Calculated properties

DFT (PBEsol) predicts that tetragonal RuTaAl$_2$ (No. 139) (in the unit cell of TiTaAl$_2$) has a frequency of the lowest Γ-point optical mode (negative values denote imaginary frequencies) of 91.61 cm⁻¹.
PET-OMAD-S (machine-learned potential) gives hcp magnesium a frequency of the lowest Γ-point optical mode (negative values denote imaginary frequencies) of 126.9 cm⁻¹.
DFT (PBEsol) predicts that Mg2GeO4 (Fd-3m) (+2.25% biaxial strain in the (001) plane) has a frequency of the lowest Γ-point optical mode (negative values denote imaginary frequencies) of 181.4 cm⁻¹, an orientation-averaged phonon thermal conductivity at 300 K of 23.59 W m⁻¹ K⁻¹, a phonon thermal conductivity perpendicular to the c-axis at 300 K of 22.79 W m⁻¹ K⁻¹, a κ$_L$,c(300 K) of 25.20 W m⁻¹ K⁻¹ and an isotopically pure lattice thermal conductivity κ$_{pure}$ at 300 K, averaged over x, y and z of 24.34 W m⁻¹ K⁻¹.
MACE-MPA-0 (machine-learned potential) gives FeNi2Sn3 (Cmmm) a frequency of the lowest Γ-point optical mode (negative values denote imaginary frequencies) of 82.41 cm⁻¹.
DFT (PBEsol) predicts that HfNb2CN2 (P-3m1) has a frequency of the lowest Γ-point optical mode (negative values denote imaginary frequencies) of 113.0 cm⁻¹, a phonon-limited basal-plane resistivity at 300 K of 42.01 μΩ cm, an e-ph resistivity at 300 K (I ∥ c) of 42.14 μΩ cm, a total EPC strength λ of 1.634 and an electron mean free path at 300 K of 1.961 nm.
PET-OMat-S (machine-learned potential) predicts that rhombohedral Ag$_3$Au$_3$Pb$_2$ (No. 160) has a frequency of the lowest Γ-point optical mode (negative values denote imaginary frequencies) of 17.00 cm⁻¹.
DFT (PBEsol) gives tetragonal TlMgBi (No. 129) a frequency of the lowest Γ-point optical mode (negative values denote imaginary frequencies) of 32.79 cm⁻¹.
PET-OMAD-S (machine-learned potential) predicts that trigonal discandium carbide (Sc$_2$C) (No. 164) has a frequency of the lowest Γ-point optical mode (negative values denote imaginary frequencies) of 202.0 cm⁻¹.
DFT (PBEsol) predicts that ThCr2Si2-type BaCu$_2$S$_2$ ((001) plane strained biaxially by +1.5%) has a frequency of the lowest Γ-point optical mode (negative values denote imaginary frequencies) of 73.89 cm⁻¹.
PET-MAD-S 1.6 (machine-learned potential) predicts that tetragonal NbAl$_2$Ir (No. 123) has a frequency of the lowest Γ-point optical mode (negative values denote imaginary frequencies) of 84.53 cm⁻¹.
MACE-MPA-0 (machine-learned potential) predicts that rhombohedral Mg$_2$SnSiO$_6$ (No. 146) (in the unit cell of Mg$_2$GeSiO$_6$) has a frequency of the lowest Γ-point optical mode (negative values denote imaginary frequencies) of 205.6 cm⁻¹.
DFT-LDA gives orthorhombic AgAuS (No. 63) (remark: doubtful: it relaxed to a cell whose proportions differ from the given one's by over 8%) a frequency of the lowest Γ-point optical mode (negative values denote imaginary frequencies) of 29.86 cm⁻¹.
PET-MAD-S 1.6 (machine-learned potential) predicts that tetragonal Cs$_2$LiAsBr$_6$ (No. 123) has a frequency of the lowest Γ-point optical mode (negative values denote imaginary frequencies) of -131.6 cm⁻¹.
DFT (PBEsol) predicts that tetragonal ordered Mg$_{0.5}$Hg$_{0.5}$S (No. 115) ((001) plane strained biaxially by -1%) has a frequency of the lowest Γ-point optical mode (negative values denote imaginary frequencies) of 50.56 cm⁻¹, an orientation-averaged phonon thermal conductivity at 300 K of 2.618 W m⁻¹ K⁻¹, a phonon thermal conductivity perpendicular to the c-axis at 300 K of 3.161 W m⁻¹ K⁻¹, a κ$_L$,c(300 K) of 1.532 W m⁻¹ K⁻¹ and an isotopically pure lattice thermal conductivity κ$_{pure}$ at 300 K, averaged over x, y and z of 2.646 W m⁻¹ K⁻¹.
DFT-LDA predicts that tetragonal cesium superoxide (No. 139) ((001) plane strained biaxially by -1.2%) has a frequency of the lowest Γ-point optical mode (negative values denote imaginary frequencies) of 168.7 cm⁻¹.
DFT-LDA gives rhombohedral germanium telluride ((11$\bar{2}$0) plane strained biaxially by +1%) a frequency of the lowest Γ-point optical mode (negative values denote imaginary frequencies) of 72.91 cm⁻¹.
PET-OMat-S (machine-learned potential) gives tetragonal TiAgMoAl$_5$ (No. 123) a frequency of the lowest Γ-point optical mode (negative values denote imaginary frequencies) of 127.9 cm⁻¹.
DFT (PBEsol) predicts that TiCoCuAl (P4mm) has a frequency of the lowest Γ-point optical mode (negative values denote imaginary frequencies) of 149.4 cm⁻¹.
PET-OMat-S (machine-learned potential) gives Mg4CdZnO6 (P2/m) a frequency of the lowest Γ-point optical mode (negative values denote imaginary frequencies) of 101.0 cm⁻¹.
DFT (PBEsol) predicts that CaF2-type cobalt disilicide (uniaxially strained by -0.75% along [001]) has a frequency of the lowest Γ-point optical mode (negative values denote imaginary frequencies) of 337.7 cm⁻¹, a phonon-limited basal-plane resistivity at 300 K of 8.966 μΩ cm, an e-ph resistivity at 300 K (I ∥ c) of 9.185 μΩ cm, a total EPC strength λ of 0.376 and an electron mean free path at 300 K of 10.86 nm. Measurements on unstrained CoSi2 (Fm-3m) find a resistivity of 15 μΩ cm (single crystal, 298 K, high residual resistivity from defects). Measurements on unstrained CoSi2 (fluorite, Fm-3m) find a resistivity of 15 μΩ cm (298 K, approximate).
DFT (PBEsol) predicts that vacancy-ordered double perovskite cesium hexachlorostannate ((001) plane strained biaxially by -0.5%) has a frequency of the lowest Γ-point optical mode (negative values denote imaginary frequencies) of 46.26 cm⁻¹.
DFT (PBE) predicts that rock-salt lithium iodide (uniaxially strained by -2% along [001]) has a frequency of the lowest Γ-point optical mode (negative values denote imaginary frequencies) of 87.07 cm⁻¹.
PBE+D3(BJ) predicts that α-tin monoxide ((001) biaxial strain, ε$_∥$ = +3.6%, ε$_⊥$ = 0) has a frequency of the lowest Γ-point optical mode (negative values denote imaginary frequencies) of 98.49 cm⁻¹.
SevenNet-l3i5 (machine-learned potential) predicts that SrHgO2 (R-3m) has a frequency of the lowest Γ-point optical mode (negative values denote imaginary frequencies) of 86.86 cm⁻¹.